Calculated properties

Compound, Space group, Functional, Result
Zn2Pd3, P4/mmm, DFT (r2SCAN), palladium 4d density of states at the Fermi energy per eV per palladium atom 0.25; zinc 3d density of states at the Fermi energy per eV per zinc atom 0.006
RuFe4Hf5, P4/mmm, DFT (r2SCAN), hafnium 5d density of states at the Fermi energy per eV per hafnium atom 0.17; iron 3d density of states at the Fermi energy per eV per iron atom 0.27; ruthenium 4d density of states at the Fermi energy per eV per ruthenium atom 0.077
SrMgAu, P4/nmm, DFT (r2SCAN), strontium 4d density of states at the Fermi energy per eV per strontium atom 0.88; gold 5d density of states at the Fermi energy per eV per gold atom 0.047
AlFe3Nb2, P63/mmc, DFT (r2SCAN), niobium 4d density of states at the Fermi energy per eV per niobium atom 1.20; iron 3d density of states at the Fermi energy per eV per iron atom 0.69; aluminum 3p density of states at the Fermi energy per eV per aluminum atom 0.25